Simulation summary

La4CoPt (C2/c, monoclinic) was studied in DFT (r2SCAN), where its permittivity at 633 nm (ε1) equals 2.4 and its permittivity at 633 nm (ε2) equals 16.
La6Mg23Ge (Fm-3m, cubic) was studied in DFT (r2SCAN), where its permittivity at 633 nm (ε1) equals -14 and its permittivity at 633 nm (ε2) equals 22.
Within DFT (r2SCAN), LaAg5 (P6/mmm, hexagonal) is found to have a permittivity at 633 nm (ε1) of -12 and a permittivity at 633 nm (ε2) of 12.
NiInZrTe3 (P21/m, monoclinic) was studied in r2SCAN+rVV10, where its permittivity at 633 nm (ε1) equals 7.1 and its permittivity at 633 nm (ε2) equals 14.
YScP2 (R-3m, rhombohedral) was studied in DFT (r2SCAN), where its permittivity at 633 nm (ε1) equals 8.3 and its permittivity at 633 nm (ε2) equals 12.
Within DFT (r2SCAN), SrPdZrS3 (P21/m) is found to have a permittivity at 633 nm (ε1) of 9.7 and a permittivity at 633 nm (ε2) of 2.7.
Within DFT (r2SCAN), NbW2Mo3 (Cmmm, orthorhombic) is found to have a permittivity at 633 nm (ε1) of -0.50 and a permittivity at 633 nm (ε2) of 29.
HfZrZn6 (P-6m2, hexagonal) was studied in DFT (r2SCAN), where its permittivity at 633 nm (ε1) equals -0.70 and its permittivity at 633 nm (ε2) equals 18.
HfNbMo14 (Cmmm, orthorhombic) was studied in DFT (r2SCAN), where its permittivity at 633 nm (ε1) equals -1.5 and its permittivity at 633 nm (ε2) equals 30.
Within DFT (r2SCAN), La2Pt7Al12 (P-6) is found to have a permittivity at 633 nm (ε1) of 0.18 and a permittivity at 633 nm (ε2) of 17.
Within DFT (r2SCAN), YPd2CuAl4 (R-3m) is found to have a permittivity at 633 nm (ε1) of -4.4 and a permittivity at 633 nm (ε2) of 13.
HfZr2Pd5 (Pbam, orthorhombic) was studied in DFT (r2SCAN), where its permittivity at 633 nm (ε1) equals -0.20 and its permittivity at 633 nm (ε2) equals 15.
La3Rh2Ir (C2/m, monoclinic) was studied in DFT (r2SCAN), where its permittivity at 633 nm (ε1) equals 8.8 and its permittivity at 633 nm (ε2) equals 14.
ScNbMn4 (R3m, rhombohedral) was studied in DFT (r2SCAN), where its permittivity at 633 nm (ε1) equals 2.7 and its permittivity at 633 nm (ε2) equals 25.
Within DFT (r2SCAN), BaMg5 (P6/mmm, hexagonal) is found to have a permittivity at 633 nm (ε1) of -17 and a permittivity at 633 nm (ε2) of 18.
Within r2SCAN+rVV10, AgCoTe4 (C2/m, monoclinic) is found to have a permittivity at 633 nm (ε1) of -3.5 and a permittivity at 633 nm (ε2) of 27.